First-principles data

We ran an optimally tuned hybrid (PBE-based) on ZrHf₂GeO₈ (#121) and found that its SR exact-exchange weight from optimal tuning is 25.9 % and its spatial spread of the Wannier orbital on which the hybrid functional is tuned is 1.14 Å².

When SnGaCuSe₄ (#82) is calculated with an optimally tuned hybrid (PBE-based), the SR exact-exchange weight from optimal tuning is 28.9 % and the spatial spread of the Wannier orbital on which the hybrid functional is tuned is 2.39 Å².

We ran an optimally tuned hybrid (PBE-based) on Zn₂SrO₃ (#71) and found that its SR exact-exchange weight from optimal tuning is 26.4 % and its spatial spread of the Wannier orbital on which the hybrid functional is tuned is 1.15 Å².

When cubic La₂O₃ (#206) is calculated with an optimally tuned hybrid (PBE-based), the SR exact-exchange weight from optimal tuning is 23.4 % and the spatial spread of the Wannier orbital on which the hybrid functional is tuned is 1.48 Å².